{"formula": "MgCuZn2", "sg": "Fm-3m", "xc": "PBE", "volume of the unit cell [Å³]": 233.9, "number of atoms in the cell": 16, "volume per atom [Å³]": 14.62}
{"formula": "A15 Ti3Ir", "sg": "Pm-3n", "xc": "optB88-vdW", "volume of the conventional unit cell (Z = 2) [Å³]": 125.3}
{"formula": "ZnPdTi2", "sg": "P4/mmm, no. 123", "xc": "MACE-MPA-0 (machine-learned potential)", "volume of the unit cell (Z = 1) [Å³]": 63.00, "volume per atom [Å³]": 15.75}
{"formula": "half-Heusler ZrCoSb", "sg": "F-43m", "xc": "r2SCAN+D4", "unit cell volume (Z = 4) [Å³]": 221.5}
{"formula": "MgCdPbGeO6", "sg": "R3", "xc": "r2SCAN", "unit-cell volume (hexagonal axes) [Å³]": 347.4, "number of formula units Z": 3}
{"formula": "TiNbMnRu", "sg": "Cmm2", "xc": "r2SCAN", "volume of the unit cell [Å³]": 114.8, "number of atoms in the cell": 8}
{"formula": "Cu4Si2Te5Se", "sg": "P1", "xc": "PET-OMAD-S (machine-learned potential)", "unit-cell volume [Å³]": 295.7, "number of formula units Z": 1, "volume per atom [Å³]": 24.64}
{"formula": "NbTaSrBa3O9", "sg": "P3m1, no. 156", "xc": "MACE-MPA-0 (machine-learned potential)", "unit cell volume (Z = 1) [Å³]": 243.7}
{"formula": "LiSc2NbO6", "sg": "P21/c", "xc": "r2SCAN+D3(BJ)", "conventional cell volume (Z = 2) [Å³]": 215.9}
{"formula": "GaInY2O6", "sg": "P-6m2, no. 187", "xc": "PBEsol", "unit cell volume [Å³]": 131.5, "number of formula units Z": 1}
{"formula": "Zn3As2", "sg": "R3m, no. 160", "xc": "r2SCAN", "unit cell volume (hexagonal axes, 15 atoms) [Å³]": 304.2}
{"formula": "TiZr2B6", "sg": "R-3m, no. 166", "xc": "PBEsol", "conventional cell volume (hexagonal axes, Z = 3) [Å³]": 258.6}
{"formula": "HfGa2ZnS6", "sg": "C2/m, no. 12", "xc": "r2SCAN+rVV10", "conventional cell volume (40 atoms) [Å³]": 861.2}
{"formula": "ZrTi5C2N2", "sg": "C2", "xc": "vdW-DF2", "unit cell volume [Å³]": 259.2, "number of atoms in the cell": 20}
{"formula": "AlGaP2", "sg": "P3m1", "xc": "PBE", "cell volume (8 atoms) [Å³]": 166.9}
{"formula": "Zr4PdPtSi4", "sg": "C2/m", "xc": "r2SCAN+SOC", "unit cell volume [Å³]": 338.7, "number of atoms in the cell": 20}
{"formula": "TiMoH", "sg": "Cm", "xc": "revPBE", "unit cell volume [Å³]": 70.74, "number of atoms in the cell": 6}
{"formula": "Au6Sc5LuSb8", "sg": "I-4, no. 82", "xc": "r2SCAN+rVV10", "unit-cell volume [Å³]": 889.6, "number of atoms in the cell": 40, "volume per atom [Å³]": 22.24}
{"formula": "Ga2NP", "sg": "Pm, no. 6", "xc": "MACE-MPA-0+D3(BJ) (machine-learned potential)", "unit cell volume (Z = 4) [Å³]": 246.1}
{"formula": "Ir2PtNiSi4", "sg": "Amm2", "xc": "PET-OMat-S (machine-learned potential)", "cell volume (16 atoms) [Å³]": 216.7, "volume per atom [Å³]": 13.54}
{"formula": "PbLi2GeS4", "sg": "I-42m, no. 121", "xc": "PBEsol", "unit cell volume (Z = 2) [Å³]": 324.2, "volume per atom [Å³]": 20.26}
{"formula": "PbSnIn2Cu8Sb4", "sg": "Cmmm, no. 65", "xc": "PBEsol", "remark": "doubtful: it relaxed to a cell whose proportions differ from the given one's by over 8%", "volume of the unit cell [Å³]": 613.5, "number of formula units Z": 2, "volume per atom [Å³]": 19.17}
{"formula": "Al2CoRu", "sg": "P4/mmm, no. 123", "xc": "PBEsol", "unit cell volume (Z = 1) [Å³]": 49.30, "volume per atom [Å³]": 12.33}
{"formula": "GaAlSSe2", "sg": "Cc", "xc": "PET-MAD-S 1.6 (machine-learned potential)", "unit cell volume (20 atoms) [Å³]": 485.3}